{"formula": "ZnSn₂O₅", "sg": "Cmcm", "case": "Sn vacancy, growth conditions most conducive to defect formation", "xc": "r²SCAN with HSE06 band edges", "remark": "further charges may be stable", "formation energy with Fermi level at valence band top (charge -4) [eV]": 14.42}
{"formula": "Li2ScIO6", "sg": "R3", "case": "C on O's site, site 9b at 0.01 0.38 0.45, in equilibrium with the phases into which the crystal would decompose", "xc": "r²SCAN with HSE06 band edges", "remark": "further charges may be stable", "formation energy with Fermi level at valence band top (charge +2) [eV]": 3.40, "formation energy with Fermi level at valence band top (charge +1) [eV]": 6.33, "formation energy with Fermi level at valence band top (charge 0) [eV]": 9.29}
{"formula": "V2C", "sg": "Pnma", "xc": "r2SCAN meta-GGA", "density of states within about 0.4 eV of the Fermi level [states/eV per atom]": 0.476}
{"formula": "C3H6ClNO", "sg": "P21/c", "xc": "r²SCAN+rVV10", "bulk modulus [GPa]": 15}
{"formula": "CdZnSnBiSbTe", "sg": "P3m1", "xc": "r²SCAN+rVV10", "net magnetic moment [μB per atom]": 0.00}
{"formula": "rocksaline MgMoN₂", "case": "-1% uniaxial strain parallel to [0001]", "xc": "r2SCAN meta-GGA", "computed band gap [eV]": 0.75}
{"formula": "Zr2Ti2C3", "sg": "C2/m", "xc": "r2SCAN meta-GGA", "rms displacement at 298 K (Zr, a) [Å]": 0.051, "rms displacement at 298 K (Zr, b) [Å]": 0.050, "rms displacement at 298 K (Zr, c) [Å]": 0.053, "rms displacement at 298 K (Ti, a) [Å]": 0.055, "rms displacement at 298 K (Ti, b) [Å]": 0.057, "rms displacement at 298 K (Ti, c) [Å]": 0.052}
{"formula": "tin disulfide", "sg": "Fd3̄m", "case": "Sc dopant on a Sn site", "xc": "r²SCAN, against HSE06's band edges", "defect's donor level, below the conduction-band bottom [eV]": 1.24, "defect's acceptor level, above the valence-band top [eV]": 0.83, "defect's deepest level, from the nearer band edge [eV]": 0.83, "peak of the defect's emission [eV]": 0.83, "defect's classical barrier to capture [eV]": 0.28}
{"formula": "CaTlTeI", "sg": "R3m", "case": "ultrathin sheet, N = 2 layers", "xc": "SCAN+rVV10", "cleavage energy [J/m²]": 0.41}
{"formula": "Hf₆IrN", "sg": "P1̄", "xc": "r2SCAN meta-GGA", "nearest neighbours (Hf–N) [Å]": 2.16, "nearest neighbours (Hf–Ir) [Å]": 2.62}
{"formula": "TiNi₃Zn₂", "sg": "P3̄m1", "case": "Co dopant on a Ni site (next to 1 Ti and 7 Zn), 4.17% Co-doped", "xc": "HSE03", "density of states within about 0.4 eV of the Fermi level [states/eV per atom]": 0.552}
{"formula": "Li₂MgSnSe₄", "sg": "I4̄", "xc": "DFT (PBEsol)", "lowest optical phonon at the zone centre (negative if imaginary) [cm⁻¹]": 60.35, "mean electronic relative permittivity": 5.541, "long-wavelength refractive index (mean over directions)": 2.354, "birefringence (extraordinary less ordinary index)": 0.084}
{"formula": "cubic gallium phosphide", "case": "P vacancy paired with an O dopant on a P site", "xc": "HSE06 hybrid DFT", "remark": "O_P–v_P(-1) can rearrange into a lower defect; the host may rearrange around O_P–v_P(-1); O_P–v_P can rearrange into a lower defect; v_P can rearrange into a lower defect", "binding energy (positive if they attract) (O_P(0) + v_P(-1) → O_P–v_P(-1)) [eV]": 1.17}
{"formula": "BaPdAl", "sg": "Pbcm", "xc": "r2SCAN meta-GGA", "absorption of a small sphere in water (400 to 700 nm) [μm²/μm³]": 23, "absorption of a small sphere in water (700 to 1350 nm) [μm²/μm³]": 4.8}
{"formula": "Y₅Mg₄In", "sg": "P4/mmm", "xc": "r2SCAN meta-GGA", "resistivity times mean free path along worst axis [×10⁻¹⁶ Ω m²]": 40.0, "spin polarisation of current [%]": 2}
{"formula": "ScPSe4", "sg": "P-1", "xc": "HSE06 hybrid DFT", "computed least direct gap [eV]": 1.82, "computed band gap with spin-orbit coupling [eV]": 1.73}